{"formula": "Ti2FeCo", "sg": "Fm-3m", "xc": "DFT-r2SCAN", "bare Drude plasma energy [eV]": 4.60, "lowest plasmon frequency [eV]": 15.92, "absorptance averaged over the solar spectrum in the opaque limit [%]": 45, "T_vis of a 10 nm film [%]": 17, "average interband ε₂ between 800 and 2500 nm": 17}
{"formula": "Pd8Ge2Sb", "sg": "C2/m", "xc": "DFT-r2SCAN", "bare Drude plasma energy [eV]": 4.82, "smallest principal value of unscreened ħω_p [eV]": 4.02, "plasmonic figure of merit −ε′/ε″ at 633 nm": 0.23, "absorptance averaged over the solar spectrum in the opaque limit [%]": 39, "T_vis of a 10 nm film [%]": 28, "spectral width of the hyperbolic regime [eV]": 0.00}
{"formula": "YPdAu2", "sg": "Fmmm", "xc": "DFT-r2SCAN", "bare Drude plasma energy [eV]": 5.23, "smallest principal value of unscreened ħω_p [eV]": 4.77, "lowest plasmon frequency [eV]": 10.33, "plasmonic figure of merit −ε′/ε″ at 633 nm": 0.25, "absorptance averaged over the solar spectrum in the opaque limit [%]": 44, "T_vis of a 10 nm film [%]": 34}
{"formula": "Sc3TaIr4", "sg": "I4/mmm", "xc": "DFT-r2SCAN", "bare Drude plasma energy [eV]": 5.43, "smallest principal value of unscreened ħω_p [eV]": 2.58, "lowest plasmon frequency [eV]": 13.22, "plasmonic figure of merit −ε′/ε″ at 633 nm": 0.12, "absorptance averaged over the solar spectrum in the opaque limit [%]": 41, "T_vis of a 10 nm film [%]": 34}
{"formula": "La2Rh3AuGe4", "sg": "P-4m2", "xc": "DFT-r2SCAN", "bare Drude plasma energy [eV]": 4.05, "smallest principal value of unscreened ħω_p [eV]": 2.33, "lowest plasmon frequency [eV]": 14.96, "plasmonic figure of merit −ε′/ε″ at 633 nm": 0.21, "absorptance averaged over the solar spectrum in the opaque limit [%]": 41, "T_vis of a 10 nm film [%]": 39}
{"formula": "Cu2PtGa", "sg": "P4/mmm", "xc": "DFT-r2SCAN", "bare Drude plasma energy [eV]": 7.00, "smallest principal value of unscreened ħω_p [eV]": 5.76, "lowest plasmon frequency [eV]": 16.91, "plasmonic figure of merit −ε′/ε″ at 633 nm": 0.49, "absorptance averaged over the solar spectrum in the opaque limit [%]": 32, "T_vis of a 10 nm film [%]": 32}
{"formula": "CaMgZnGa2", "sg": "I-4m2", "xc": "DFT-r2SCAN", "bare Drude plasma energy [eV]": 5.59, "smallest principal value of unscreened ħω_p [eV]": 5.53, "lowest plasmon frequency [eV]": 12.59, "absorptance averaged over the solar spectrum in the opaque limit [%]": 40, "T_vis of a 10 nm film [%]": 20, "spectral width of the hyperbolic regime [eV]": 0.00}
{"formula": "V4Mo", "sg": "R-3m", "xc": "DFT-r2SCAN", "bare Drude plasma energy [eV]": 5.30, "smallest principal value of unscreened ħω_p [eV]": 4.97, "lowest plasmon frequency [eV]": 10.82, "absorptance averaged over the solar spectrum in the opaque limit [%]": 35, "T_vis of a 10 nm film [%]": 17, "spectral width of the hyperbolic regime [eV]": 0.00}